HoOF in R-3m / vdW-DF3-opt2 / cell volume V (hexagonal axes, 18 atoms) 231.3 Å³
NiWAs2 in P63/mmc / DFT (r2SCAN) / cell volume V (Z = 2) 121.6 Å³ / volume per atom 15.21 Å³
Co3NiSi4 in R3 / PET-OMat-S (machine-learned potential) / cell volume V (hexagonal axes, Z = 3) 263.0 Å³
Al3PSb2 in Imm2 / DFT (LDA) / cell volume V 303.2 Å³ / number of atoms in the cell 12
ordered Rb0.5K1.5TeO3 in P-3 / DFT (r2SCAN) / cell volume V 253.2 Å³ / number of atoms in the cell 12
YHfPt6 in P4/mmm / DFT (r2SCAN) / cell volume V 132.9 Å³ / number of atoms in the cell 8 / volume per atom 16.61 Å³
InAlO3 in R3c / hybrid DFT (HSE06) / cell volume V (hexagonal axes, Z = 6) 304.2 Å³
DyIn3O6 in I212121 / DFT (r2SCAN) / cell volume V 1085 Å³ / number of formula units Z 8 / volume per atom 13.56 Å³
K2ScInO4 in P2/m / MACE-MPA-0+D3(BJ) (machine-learned potential) / cell volume V (8 atoms) 113.8 Å³
Mo4AuGeC2 in P-6m2 / rev-vdW-DF2 / cell volume V (Z = 1) 110.7 Å³
ScCoB2 in Pnma / DFT-PBE / cell volume V 162.2 Å³ / number of atoms in the cell 16
W6CoMn2Ni3 in P4mm / PET-OMat-S (machine-learned potential) / cell volume V (Z = 1) 163.2 Å³ / volume per atom 13.60 Å³
CrNb5O6 in P4/mmm / DFT (r2SCAN) / cell volume V 292.8 Å³ / number of atoms in the cell 24
BiAlO4 in P-421m / DFT (r2SCAN) / cell volume V (Z = 2) 134.6 Å³
CaGd3Cd12 in P-6m2 / PET-OMat-S (machine-learned potential) / cell volume V (16 atoms) 394.7 Å³
TiVC2 in P4/mmm / DFT-PBEsol / cell volume V (4 atoms) 37.09 Å³
NaPt3Al in P6/mmm / PET-MAD-S 1.6 (machine-learned potential) / cell volume V (Z = 2) 171.2 Å³
(PCl4)(Cl2)(BrCl2) in P1 / r2SCAN+D4 / cell volume V 317.6 Å³ / number of atoms in the cell 10
Mo2Si in I4/mcm / HSE03 / cell volume V 171.1 Å³ / number of atoms in the cell 12 / volume per atom 14.26 Å³
ordered In0.25Ga0.75P0.5Sb0.5 in Cmm2 / SG4 / cell volume V 404.5 Å³ / number of atoms in the cell 16 / volume per atom 25.28 Å³
Li2Gd2FeGa8 in I4/mmm / PBE+U / cell volume V (Z = 2) 471.1 Å³
TaV2W2Mo in Amm2 / DFT-PBEsol / cell volume V (Z = 2) 180.4 Å³ / volume per atom 15.03 Å³
CaZrN2 in I41/amd / PET-MAD-S 1.6 (machine-learned potential) / cell volume V (Z = 4) 210.7 Å³
TiAl2N3 in Cmcm / PET-MAD-S 1.6 (machine-learned potential) / cell volume V (Z = 4) 247.2 Å³
sodium metaniobate (NaNbO3) in Amm2 / DFT-PBEsol / cell volume V 123.5 Å³ / number of formula units Z 2
titanium (Ti) in Fm-3m / EAM (force field) / cell volume V 71.39 Å³ / number of atoms in the cell 4
RbGaH2 in Cmcm / DFT (r2SCAN) / cell volume V (16 atoms) 320.0 Å³ / volume per atom 20.00 Å³
CaCuTeF in P4/nmm / SevenNet-0 (machine-learned potential) / cell volume V (Z = 2) 154.3 Å³ / volume per atom 19.28 Å³
L12 TiPt3 in Pm-3m / DFT-PBEsol / cell volume V 59.30 Å³ / number of atoms in the cell 4
NaNS2O4F2 in P21/c / DFT (r2SCAN) / cell volume V (Z = 4) 576.4 Å³ / volume per atom 14.41 Å³
Sr2NiRhSn4 in Amm2 / DFT (r2SCAN) / cell volume V 387.4 Å³ / number of atoms in the cell 16 / volume per atom 24.21 Å³
hcp Ir in P63/mmc / optB88-vdW / cell volume V (2 atoms) 29.52 Å³